{"compound": "RaCo3V2O8(OH)2", "space_group": "R-3m", "method": "DFT-HSE06", "maximum magnitude of the atomic-sphere moment μ(Co) [Bohr magnetons]": 2.57}
{"compound": "monoclinic As2BNi8", "space_group": "C2/m, No. 12", "method": "DFT-r2SCAN", "hyperbolic bandwidth [eV]": 0.00, "mean imaginary dielectric constant ε₂ due to interband transitions at wavelengths of 800 to 2500 nm": 40}
{"compound": "BaCaMgAsP", "space_group": "Cmc21", "system": "Li on Ca's site", "method": "r2SCAN+rVV10 with HSE06 band edges", "ε(-1/0) − Ev [eV]": 0.02, "Ec − ε(-1/0) [eV]": 1.29}
{"compound": "monoclinic Br12Cs4NaPu3", "space_group": "C2/m, No. 12", "method": "r2SCAN+U", "shortest Pu–Br bond length [Å]": 2.92, "shortest Na–Br bond length [Å]": 2.96, "shortest Cs–Br bond length [Å]": 3.59}
{"compound": "trigonal CuS2Sc", "space_group": "P3m1, No. 156", "system": "S vacancy, Wyckoff 1c, x = 2/3, y = 1/3, z = 0.14, under growth conditions that most favour this defect", "method": "r2SCAN with HSE06 band edges", "remark": "further charges may be stable", "defect formation energy E^f for a mid-gap Fermi level [eV]": 2.32}
{"compound": "orthorhombic Ba5BrS4", "space_group": "Immm, No. 71", "method": "r2SCAN+rVV10", "volume [Å³ per atom]": 32.9}
{"compound": "rhombohedral CaN4Ti3", "space_group": "R-3m, No. 166", "method": "DFT-r2SCAN", "volume [Å³ per atom]": 10.4}
{"compound": "orthorhombic potassium arsenite", "space_group": "Pbcm, No. 57", "method": "r2SCAN + spin-orbit coupling", "spin splitting of the valence band [meV]": 0.00, "coefficient α of the SOC-induced valence-band spin splitting [eV Å]": 0.00, "spin-splitting energy ΔE (CB) [meV]": 0.00, "coefficient α of the linear-in-k spin splitting in the conduction band [eV Å]": 0.00}
{"compound": "tetragonal Ir3La2PtSi4", "space_group": "P-4m2, No. 115", "method": "DFT-r2SCAN", "shortest Ir–Si bond length [Å]": 2.43, "shortest Pt–Si bond length [Å]": 2.50, "shortest La–Ir bond length [Å]": 3.19}
{"compound": "amorphous silicon oxynitride (SiO0.687N0.875)", "method": "r2SCAN+rVV10", "remark": "a learned potential made the glass; this method failed its lab check; its conductivities tend to be low", "Allen-Feldman thermal conductivity at room temperature [W/(m K)]": 1.23, "heat diffusivity at room temperature [mm²/s]": 0.613}
{"compound": "orthorhombic HgC4N2H4Cl2", "space_group": "Imma, No. 74", "method": "r2SCAN+rVV10", "magnitude of the Cl quadrupole coupling constant [MHz]": 17.0, "highest-frequency Cl NQR line [MHz]": 8.53}
{"compound": "monoclinic CoNi3Pd4", "space_group": "C2/m, No. 12", "method": "r2SCAN + spin-orbit coupling", "m_orb(Co) for M ∥ b [Bohr magnetons]": 0.083}